We ran r²SCAN on an amorphous Hf0.6Nb0.4O1.6N0.4/GaN stack (remark: a learned potential made the glass) and found that its insulator density is 7.045 g/cm³ and its insulator's optical permittivity is 4.961.
When amorphous Mg0.6Zr0.4O1.4 on GaN is calculated with r²SCAN (remark: a learned potential made the glass), the insulator density is 4.09 g/cm³ and the insulator's optical permittivity is 3.58.
When an amorphous LaO1.09N0.27/GaN stack is calculated with r²SCAN (remark: a learned potential made the glass), the insulator density is 5.85 g/cm³ and the insulator's optical permittivity is 4.74.
We ran r²SCAN on an amorphous La0.7Zr0.3O1.65/monolayer WS2 stack (remark: a learned potential made the glass; this method failed its lab check) and found that its insulator density is 5.916 g/cm³ and its insulator's optical permittivity is 4.278.
We ran r²SCAN on an amorphous Ti0.6Ca0.4O1.6/monolayer MoS2 stack (remark: a learned potential made the glass; this method failed its lab check) and found that its insulator density is 3.216 g/cm³ and its insulator's optical permittivity is 3.808.
When amorphous Ti0.6Zr0.4O2 on 3C-SiC is calculated with r²SCAN (remark: a learned potential made the glass; this method failed its lab check), the insulator density is 4.085 g/cm³ and the insulator's optical permittivity is 4.584.
When an amorphous Y0.7Hf0.3O1.2N0.3/GaN stack is calculated with r²SCAN (remark: a learned potential made the glass), the insulator density is 6.178 g/cm³ and the insulator's optical permittivity is 4.308.
When an amorphous Be0.9Ti0.1O1.1/Ge stack is calculated with r²SCAN (remark: a learned potential made the glass; this method failed its lab check), the insulator density is 2.535 g/cm³ and the insulator's optical permittivity is 2.956.